Computed values

[DFT (PBEsol)] ordered SrHf0.5Ti0.5O3 (#123): cell volume = 127.8 Å³, number of atoms in the cell = 10